* Ag2ZnS2 (P21/c): vdW-DF unit cell volume 213.7 Å³, number of atoms in the cell 10, volume per atom 21.37 Å³
* In2Al4As5Bi (P3m1): MACE-MPA-0 (machine-learned potential) volume of the conventional unit cell (Z = 1) 322.3 Å³, volume per atom 26.86 Å³
* BaCaRe2H18 (P-3m1): PET-OMAD-S (machine-learned potential) unit cell volume 195.8 Å³, number of formula units Z 1
* SrHfO3 (Pnma): HSE06+D3 unit-cell volume (Z = 4) 266.6 Å³
* Cs3H2F (P-3m1): vdW-DF-cx unit cell volume (6 atoms) 176.3 Å³
* HgCd4S5 (R3m): r²SCAN unit cell volume (hexagonal axes) 765.3 Å³, number of atoms in the cell 30
* TlBiSeTe (R3m): r²SCAN unit cell volume (hexagonal axes, 12 atoms) 393.3 Å³, volume per atom 32.77 Å³
* NaGdSiS4 (P21/c): r²SCAN volume of the unit cell 648.8 Å³, number of atoms in the cell 28, volume per atom 23.17 Å³
* In6GaP3As4 (R3m): r²SCAN volume of the unit cell (hexagonal axes) 1112 Å³, number of atoms in the cell 42
* ScInSn2 (P4/mmm): r²SCAN conventional cell volume 98.20 Å³, number of formula units Z 1, volume per atom 24.55 Å³
* CdZnSe2 (P3m1): MACE-MPA-0 (machine-learned potential) cell volume 107.5 Å³, number of atoms in the cell 4, volume per atom 26.87 Å³
* BiReO4 (Cmcm): r²SCAN cell volume (24 atoms) 318.7 Å³